{"formula": "CaPb", "sg": "No. 123", "xc": "r2SCAN", "reflectance trough wavelength [nm]": 470, "reflectance at the dip [%]": 33}
{"formula": "Ni2GaAl4", "sg": "R-3m", "xc": "r2SCAN", "reflectance trough wavelength [nm]": 460, "reflectance at the dip [%]": 43}